InGaAl2SbAs3 in Cm
functional: mBEEF
unit cell volume: 411.8 Å³
number of atoms in the cell: 16

tetragonal Tl2201
functional: PET-OMAD-S (machine-learned potential)
cell volume V (Z = 2): 344.2 Å³
volume per atom: 15.65 Å³